Calculations on hexagonal CoIn (space group P6/mmm) with DFT-r2SCAN yield a magnetic moment at the Co site of 1.72 Bohr magnetons. With DFT-r2SCAN, we obtain for orthorhombic BaIn4Ir (space group Pmma) a largest phonon frequency in the Brillouin zone of 231 cm⁻¹, an average phonon wavenumber of 101 cm⁻¹, a Debye temperature from the mean phonon frequency of 194 K, a maximum phonon gap of 67 cm⁻¹, a ZPVE of 18.8 meV per atom and a constant-volume specific heat capacity at 298 K of 0.185 kJ/(kg K). Calculations on tetragonal AsBa2Cu4Sb3 (space group P-4m2) with DFT-r2SCAN yield an occupation n_5p per Ba atom of 6.0, an occupied Ba 5p band centre relative to E_F of -13.46 eV, an occupation n_3d per Cu atom of 9.8, an occupied Cu 3d band centre relative to E_F of -2.95 eV, an occupation n_5s per Sb atom of 1.7 and an occupied Sb 5s band centre relative to E_F of -9.43 eV. With DFT-r2SCAN, we obtain for Cr3Si-type NiV3 a CIELAB lightness L* of 87, an a* of -2, a colour coordinate b* of 8 and a chroma (C*_ab) of 8.